DFT results

1. amorphous (ZrO2)0.678(Ta2O5)0.13(GeO2)0.192: r2SCAN+rVV10 (remark: a learned potential made the glass; this method failed its lab check; its conductivities tend to be low) Allen-Feldman thermal conductivity (100 K) 0.423 W/(m K), Allen-Feldman thermal conductivity (150 K) 0.593 W/(m K), Allen-Feldman thermal conductivity (200 K) 0.715 W/(m K), Allen-Feldman thermal conductivity (250 K) 0.803 W/(m K), Allen-Feldman thermal conductivity (400 K) 0.948 W/(m K), Allen-Feldman thermal conductivity (500 K) 0.994 W/(m K)
2. amorphous As8Te84Se8: r2SCAN+rVV10 (remark: a learned potential made the glass; this method failed its lab check; its conductivities tend to be low) Allen-Feldman thermal conductivity (100 K) 0.138 W/(m K), Allen-Feldman thermal conductivity (150 K) 0.143 W/(m K), Allen-Feldman thermal conductivity (200 K) 0.144 W/(m K), Allen-Feldman thermal conductivity (250 K) 0.145 W/(m K), Allen-Feldman thermal conductivity (400 K) 0.146 W/(m K), Allen-Feldman thermal conductivity (500 K) 0.146 W/(m K)
3. amorphous (SiO2)0.75(La2O3)0.25: r2SCAN+rVV10 (remark: a learned potential made the glass; this method failed its lab check; its conductivities tend to be low) Allen-Feldman thermal conductivity (100 K) 0.353 W/(m K), Allen-Feldman thermal conductivity (150 K) 0.461 W/(m K), Allen-Feldman thermal conductivity (200 K) 0.535 W/(m K), Allen-Feldman thermal conductivity (250 K) 0.589 W/(m K), Allen-Feldman thermal conductivity (400 K) 0.682 W/(m K), Allen-Feldman thermal conductivity (500 K) 0.716 W/(m K)
4. amorphous Si62B30C8 at 2.505 g/cm³: r2SCAN+rVV10 (remark: a learned potential made the glass; this method failed its lab check; its conductivities tend to be low) Allen-Feldman thermal conductivity (100 K) 0.429 W/(m K), Allen-Feldman thermal conductivity (150 K) 0.595 W/(m K), Allen-Feldman thermal conductivity (200 K) 0.695 W/(m K), Allen-Feldman thermal conductivity (250 K) 0.757 W/(m K), Allen-Feldman thermal conductivity (400 K) 0.841 W/(m K), Allen-Feldman thermal conductivity (500 K) 0.864 W/(m K)
5. amorphous (Al2O3)0.515(TiO2)0.303(SiO2)0.182: r2SCAN+rVV10 (remark: a learned potential made the glass; this method failed its lab check; its conductivities tend to be low) Allen-Feldman thermal conductivity (100 K) 0.523 W/(m K), Allen-Feldman thermal conductivity (150 K) 0.816 W/(m K), Allen-Feldman thermal conductivity (200 K) 1.04 W/(m K), Allen-Feldman thermal conductivity (250 K) 1.21 W/(m K), Allen-Feldman thermal conductivity (400 K) 1.48 W/(m K), Allen-Feldman thermal conductivity (500 K) 1.57 W/(m K)
6. amorphous (SiO2)0.758(Ga2O3)0.242: r2SCAN+rVV10 (remark: a learned potential made the glass; the cells have voids; this method failed its lab check; its conductivities tend to be low) Allen-Feldman thermal conductivity (600 K) 0.763 W/(m K)
7. amorphous (HfO2)0.5(SiO2)0.24(BaO)0.15(TiO2)0.11: r2SCAN+rVV10 (remark: a learned potential made the glass; this method failed its lab check; its conductivities tend to be low) Allen-Feldman thermal conductivity (600 K) 0.712 W/(m K)
8. amorphous Zn56Sn44 oxide: r2SCAN+rVV10 (remark: a learned potential made the glass; this method failed its lab check; its conductivities tend to be low) Allen-Feldman thermal conductivity (600 K) 0.892 W/(m K)